{"compound": "SrY2S4", "space_group": "P2/m, No. 10", "method": "DFT-PBEsol", "unit cell volume (7 atoms) [Å³]": 183.7}
{"compound": "MgCoB4", "space_group": "Cmmm, No. 65", "method": "DFT (r2SCAN)", "unit cell volume [Å³]": 201.4, "number of atoms in the cell": 24}
{"compound": "ScGa2CrO6", "space_group": "R3, No. 146", "method": "PET-OMat-S (machine-learned potential)", "unit cell volume (hexagonal axes, 30 atoms) [Å³]": 319.5}
{"compound": "Ta2RhB2", "space_group": "P4/mbm, No. 127", "method": "DFT-PBE", "unit cell volume (10 atoms) [Å³]": 119.6}
{"compound": "NaYS2", "space_group": "R-3m, No. 166", "method": "DFT (r2SCAN)", "unit cell volume (hexagonal axes) [Å³]": 271.8, "number of atoms in the cell": 12}
{"compound": "Ti2WC3", "space_group": "P63/mmc, No. 194", "method": "DFT (r2SCAN)", "unit cell volume [Å³]": 121.3, "number of atoms in the cell": 12}
{"compound": "Zn4SeTe3", "space_group": "Cm, No. 8", "method": "BEEF-vdW", "unit cell volume (16 atoms) [Å³]": 459.1, "volume per atom [Å³]": 28.69}
{"compound": "Zr3Si3N8", "space_group": "P-6, No. 174", "method": "DFT-PBE", "unit cell volume [Å³]": 194.0, "number of formula units Z": 1}
{"compound": "Y2FeGa6", "space_group": "Fm-3m, No. 225", "method": "PET-OMat-S (machine-learned potential)", "unit cell volume (Z = 4) [Å³]": 665.1}
{"compound": "Zr6ZnBi2", "space_group": "P-62m, No. 189", "method": "DFT (LDA)", "unit cell volume [Å³]": 194.8, "number of atoms in the cell": 9}
{"compound": "Ta2W3CN4", "space_group": "P3m1, No. 156", "method": "DFT-PBE", "unit cell volume [Å³]": 106.6, "number of atoms in the cell": 10}
{"compound": "Mg4Rh5Ir", "space_group": "P4/mmm, No. 123", "method": "DFT (r2SCAN)", "unit cell volume (Z = 1) [Å³]": 146.0, "volume per atom [Å³]": 14.60}
{"compound": "CaAgF4", "space_group": "I4/mcm, No. 140", "method": "DFT-PBEsol", "unit cell volume (24 atoms) [Å³]": 327.0}
{"compound": "ZrSn2Se4Te2", "space_group": "P3m1", "method": "HSE06+D3(BJ)", "unit cell volume [Å³]": 233.2, "number of formula units Z": 1, "volume per atom [Å³]": 25.91}
{"compound": "Zr4LiZn3", "space_group": "P4/mmm, No. 123", "method": "DFT (r2SCAN)", "unit cell volume [Å³]": 147.9, "number of atoms in the cell": 8, "volume per atom [Å³]": 18.49}
{"compound": "Na3In3Te2Se4", "space_group": "R3m, No. 160", "method": "DFT-PBEsol", "unit cell volume (hexagonal axes, 36 atoms) [Å³]": 927.7}
{"compound": "Y3FeIn3Ge2", "space_group": "P-62m", "method": "DFT (r2SCAN)", "unit cell volume [Å³]": 197.5, "number of atoms in the cell": 9}
{"compound": "W2Co3Ni3", "space_group": "Pmmm, No. 47", "method": "PET-OMat-S (machine-learned potential)", "unit cell volume [Å³]": 94.17, "number of formula units Z": 1}
{"compound": "Cd2V2O7", "space_group": "C2/m, No. 12", "method": "DFT (r2SCAN)", "unit cell volume (Z = 2) [Å³]": 309.3}
{"compound": "Al2ScN3", "space_group": "P3m1, No. 156", "method": "DFT (r2SCAN)", "unit cell volume (12 atoms) [Å³]": 140.3}
{"compound": "Zr5N6", "space_group": "Cmcm, No. 63", "method": "DFT (r2SCAN)", "unit cell volume (Z = 4) [Å³]": 539.4}
{"compound": "Ga2Al2Te3S3", "space_group": "Cm, No. 8", "method": "vdW-DF3-opt2", "unit cell volume [Å³]": 484.8, "number of atoms in the cell": 20}
{"compound": "InGa3As2Sb2", "space_group": "R3m, No. 160", "method": "HISS+SOC", "unit cell volume (hexagonal axes) [Å³]": 642.1, "number of formula units Z": 3}
{"compound": "NbWCN", "space_group": "P3m1, No. 156", "method": "DFT-PBEsol", "unit cell volume (Z = 1) [Å³]": 42.28}
{"compound": "CoB", "space_group": "Pnma, No. 62", "method": "PET-OMat-S (machine-learned potential)", "unit cell volume (8 atoms) [Å³]": 62.14}
{"compound": "ZnAs2", "space_group": "C2/c, No. 15", "method": "DFT (r2SCAN)", "unit cell volume [Å³]": 1087, "number of formula units Z": 16}
{"compound": "Y3Sc3C2", "space_group": "C2, No. 5", "method": "hybrid DFT (HSE06)", "unit cell volume (Z = 2) [Å³]": 360.3}
{"compound": "CoPtNi6", "space_group": "P-6m2, No. 187", "method": "rMS-RPBEl", "unit cell volume (Z = 1) [Å³]": 90.02}
{"compound": "La3BiS3", "space_group": "P213, No. 198", "method": "r2SCAN+rVV10", "unit cell volume [Å³]": 748.2, "number of atoms in the cell": 28, "volume per atom [Å³]": 26.72}
{"compound": "Cr4Sn", "space_group": "I4/m, No. 87", "method": "MACE-MPA-0 (machine-learned potential)", "unit cell volume [Å³]": 132.7, "number of formula units Z": 2}
{"compound": "PtSnI6", "space_group": "P42/mcm, No. 132", "method": "r2SCAN+rVV10", "unit cell volume [Å³]": 569.3, "number of formula units Z": 2}
{"compound": "LiMgSCl", "space_group": "Pmc21, No. 26", "method": "DFT (r2SCAN)", "unit cell volume (16 atoms) [Å³]": 349.6, "volume per atom [Å³]": 21.85}